Simulation summary

Compound  Space group  Case  Method  Result
rhombohedral GaGeSe  #166  -  r²SCAN+D4 with independent particles and HSE06's gap  difference in optical absorption threshold between polarizations 0.95 eV; photovoltaic efficiency limit for an absorber thickness of 500 nm 25.7 %; electronic contribution to the relative permittivity at the independent-particle level 9.14; α(589 nm) 2.86 per μm
low-temperature germanium disulfide  #43  gap: HSE06, wavelength: 589, thickness: 500  r²SCAN with independent particles and HSE06's gap  difference in optical absorption threshold between polarizations 0.03 eV; α(589 nm) 0.00 per μm; photovoltaic efficiency limit for an absorber thickness of 500 nm 0.7 %; electronic contribution to the relative permittivity at the independent-particle level 5.18; Abbe number 17.5